First-principles data

Task: estimate the r²SCAN result for NiSb₂ with Pb substituted for 6 of the 16 Sb atoms (remark: it fails the test of stability).
Answer: volume change on forming from the elements -10.40 %, heat of formation -0.1003 eV/atom and energy above competing phases 0.0759 eV/atom

Task: estimate the r²SCAN result for Mg2PdO4 (Imma).
Answer: isochoric heat capacity (50 K) 8.4 J/(mol K), isochoric heat capacity (100 K) 34.3 J/(mol K), isochoric heat capacity (200 K) 91.7 J/(mol K), isochoric heat capacity (298 K) 125.3 J/(mol K), isochoric heat capacity (600 K) 159.6 J/(mol K) and isochoric heat capacity (1000 K) 168.7 J/(mol K)

Q: What does r²SCAN give for monoclinic TlAgAuS₂ (No. 13)?
A: The energy above hull is 65 meV/atom, the cohesive energy is 3.05 eV/atom, the states at Fermi level is 0.43 per eV per atom, the unenhanced Sommerfeld coefficient is 5.05 mJ/(mol K²), the density is 8.06 g/cm³ and the formation energy with spin-orbit coupling is -0.163 eV/atom.

Task: estimate the r²SCAN result for Sc2Zn3Al (P63/mmc).
Answer: energy above hull 9 meV/atom, cohesive energy 3.12 eV/atom, states at Fermi level 0.67 per eV per atom, unenhanced Sommerfeld coefficient 9.54 mJ/(mol K²) and density 5.15 g/cm³

Q: What does r²SCAN+rVV10 give for La2Br2Cl3 (C2/m)?
A: The energy above hull is 20 meV/atom, the cohesive energy is 4.70 eV/atom, the states at Fermi level is 0.18 per eV per atom, the unenhanced Sommerfeld coefficient is 2.94 mJ/(mol K²) and the density is 4.80 g/cm³.

Task: estimate the PBEsol+DMFT result for an isolated sheet of monoclinic Hf₂VSnSe₈ (No. 10) (1L) (remark: not the ground state).
Answer: electronic heat capacity coefficient γ 44.44 mJ/(mol K²)

Q: What does PET-OMAD-S (machine-learned potential) give for trigonal lithium metaniobate (LiNbO3)?
A: The mean linear thermal expansion coefficient at 300 K is 11.03 10⁻⁶/K, the mean Grüneisen parameter at 300 K is 1.208, the heat capacity at constant pressure at 300 K is 97.05 J/(mol K) and the entropy at 298.15 K is 88.85 J/(mol K).
When it is measured, the linear thermal expansion coefficient is 11.1 10⁻⁶/K (polycrystal, 293 K), the heat capacity is 94 J/(mol K) (single crystal) and the standard entropy is 85.4 J/(mol K) (hexagonal, 298 K).

Q: What does r²SCAN give for orthorhombic AgP₂O₆ (No. 63)?
A: The isochoric heat capacity (50 K) is 26.1 J/(mol K), the isochoric heat capacity (100 K) is 61.2 J/(mol K), the isochoric heat capacity (200 K) is 113.4 J/(mol K), the isochoric heat capacity (298 K) is 144.9 J/(mol K), the isochoric heat capacity (600 K) is 192.6 J/(mol K) and the isochoric heat capacity (1000 K) is 211.5 J/(mol K).

Q: What does r²SCAN give for tetragonal AuGa (No. 140)?
A: The energy above hull is 67 meV/atom, the cohesive energy is 3.28 eV/atom, the states at Fermi level is 0.19 per eV per atom, the unenhanced Sommerfeld coefficient is 0.90 mJ/(mol K²), the density is 9.52 g/cm³ and the formation energy with spin-orbit coupling is -0.163 eV/atom.

Task: estimate the PBEsol+DMFT result for orthorhombic RuWO₅ (No. 38) ((100) plane strained biaxially by -0.75%).
Answer: electronic heat capacity coefficient γ 5.957 mJ/(mol K²)

Task: estimate the PBEsol+DMFT result for tetragonal Pt₂Rh₃Al₅ (No. 123).
Answer: electronic heat capacity coefficient γ 11.60 mJ/(mol K²)

Task: estimate the r²SCAN+rVV10 result for triclinic Hg₂(H₂S)(SH) (No. 1).
Answer: energy above hull 112 meV/atom, cohesive energy 2.13 eV/atom, states at Fermi level 0.07 per eV per atom, unenhanced Sommerfeld coefficient 1.12 mJ/(mol K²), density 5.63 g/cm³ and formation energy with spin-orbit coupling -0.033 eV/atom

Task: estimate the r²SCAN result for TiV2Sb (Ama2).
Answer: energy above hull 43 meV/atom, cohesive energy 4.45 eV/atom, states at Fermi level 1.06 per eV per atom, unenhanced Sommerfeld coefficient 10.04 mJ/(mol K²) and density 7.11 g/cm³

Task: estimate the r²SCAN result for tetragonal YNbAl (No. 129).
Answer: energy above hull 74 meV/atom, cohesive energy 4.98 eV/atom, states at Fermi level 0.56 per eV per atom, unenhanced Sommerfeld coefficient 3.96 mJ/(mol K²) and density 5.08 g/cm³

Q: What does r²SCAN, harmonic, at constant volume give for monoclinic BeSiAsP (No. 9)?
A: The harmonic heat capacity at 298 K by r2SCAN is 78.0 J/(mol K).

Q: What does r²SCAN give for orthorhombic Ca₃Ni₆Sb₄As₂ (No. 71)?
A: The energy above hull is 33 meV/atom, the cohesive energy is 3.93 eV/atom, the states at Fermi level is 0.48 per eV per atom, the unenhanced Sommerfeld coefficient is 17.1 mJ/(mol K²), the density is 6.52 g/cm³ and the formation energy with spin-orbit coupling is -0.588 eV/atom.